Simulation summary

Crystal	Space group	Case	Theory	Remark	Result
Ni(O2)2F2	Pca21	-	r2SCAN+rVV10 and HSE06	signs depend on the cell's orientation	piezoelectric stress coefficient (e15) -0.02 C/m²; piezoelectric stress coefficient (e24) 0.01 C/m²; piezoelectric stress coefficient (e31) 0.01 C/m²; piezoelectric stress coefficient (e32) -0.01 C/m²; piezoelectric stress coefficient (e33) 0.10 C/m²
Mg2La2Pd	I4/mmm, #139	-	HSE06	-	volume 27.7 Å³/atom
MnFe3Al8	P4/mmm, #123	-	r2SCAN	-	density 4.73 g/cm³; energy above competing phases 24 meV/atom; cohesive energy 4.06 eV/atom; states at Fermi level 0.10 per eV per atom
tungsten trioxide (WO3)	Pm-3m, #221	+2.4% biaxial strain in the (111) plane	HSE06	-	lowest optical phonon at the zone centre (negative if imaginary) -383.6 cm⁻¹
MoO(SO4)	P-1, #2	at 300 K	r2SCAN+U	-	frequency below which heat is carried (50%) 52 cm-1
Zr5FePt2	Pbam, #55	-	PET-OMat-S (machine-learned potential)	-	volume 19.8 Å³/atom
Hf6C5O	C2/m, #12	(131) surface plane, terminated by Hf6C5O over Hf6C5O	r2SCAN	-	outer atoms move out from slab middle (C) -0.01 Å; outer atoms move out from slab middle (O) -0.05 Å
Mg3IrO6	R3	double counting: following, bands: pbesol, kelvin: 600	PBEsol+DMFT at 600 K	-	magnetic ions' share of the states at the poorer edge of the gap by DMFT, taken as 0 if there is no gap or a wide band sets it 41 %
CsCl-type rhodium aluminide	-	-	OFR2	-	reflectance at 589 nm 45.55 %; refractive index at 589 nm 2.876; extinction coefficient at 589 nm 2.470; refractive index at 193 nm 2.202; extinction coefficient at 193 nm 1.786
PtNiGe2Si2	R-3m, #166	+2.4% uniaxial strain along [0001]	MACE-MPA-0 (machine-learned potential)	-	lowest optical phonon at the zone centre (negative if imaginary) 31.31 cm⁻¹
amorphous HfMgOxNy (Hf:Mg = 81:19, O:N = 61:39)	-	-	r2SCAN+rVV10	a learned potential made the glass	density 9.069 g/cm³; Young's modulus 161.039 GPa; mean coordination of the cations 5.786; mean bond length 2.126 Å; formation energy -2.791 eV/atom
Tl3BS3	P21/m, #11	-	r2SCAN	-	rms displacement at 298 K (S, a) 0.197 Å; rms displacement at 298 K (S, b) 0.164 Å; rms displacement at 298 K (S, c) 0.210 Å
NbCu3Po4	P-43m	-	HSE06	-	calculated least direct gap 1.76 eV; calculated band gap with spin-orbit coupling 0.87 eV
WMo	Cmme, #67	-	SCAN	-	density of states within about 0.2 eV of the Fermi level 0.486 states/eV per atom; mean Fermi velocity 7.754 10⁵ m/s
X2-Y2SiO5	C2/c	Si 2p3/2 core level	HSE06	-	binding energy from the valence band top 98.10 eV
Ba(NO3)Cl	Pnma	-	r2SCAN	-	quadrupole coupling size (N) 0.191 MHz; highest NQR line (N) 0.159 MHz; field gradient Vzz (Cl) 0.50 ×10²¹ V/m²; field gradient's asymmetry (Cl) 0.86; quadrupole coupling size (Cl) 0.995 MHz; highest NQR line (Cl) 0.555 MHz
Sn2WMo2S10	P1	In substituting for Sn, 1 in 4	LDA	doubtful: it includes the strain energy of another functional's geometry	substitution energy 0.20 eV
HoGa6	P4/nbm, #125	-	r2SCAN	4f levels left out	calculated band gap 0.00 eV
Y2AgSi	Fm-3m	-	LDA	-	lowest optical phonon at the zone centre (negative if imaginary) 94.58 cm⁻¹
Pt2Ga2Al	P3m1, #156	(11-20) surface plane	r2SCAN	-	work function 4.89 eV
Fm-3m Ni(111) on P63/mmc C(0001)	-	-	r2SCAN+rVV10	-	work of separation 0.609 J/m²; shortest distance across 2.20 Å; contact potential 0.670 eV
Bi3InTa4O16	P1, #1	electrons as charge carriers	HSE06 + SOC	-	Seebeck coefficient at 900 K (doping 1e+18 per cm³) -733 μV/K; Seebeck coefficient at 900 K (doping 1e+19 per cm³) -535 μV/K; Seebeck coefficient at 900 K (doping 1e+20 per cm³) -336 μV/K; Seebeck coefficient at 900 K (doping 1e+21 per cm³) -139 μV/K
KMo(SO4)2	P-3, #147	-	r2SCAN+U	-	energy above hull 0.0 meV/atom; density 3.24 g/cm³
B20 PtAl	-	-	HSE06 + SOC	-	undoped conductivity over relaxation time (300 K) 150 ×10¹⁸ per Ω m s; undoped conductivity over relaxation time (600 K) 150 ×10¹⁸ per Ω m s; undoped conductivity over relaxation time (900 K) 160 ×10¹⁸ per Ω m s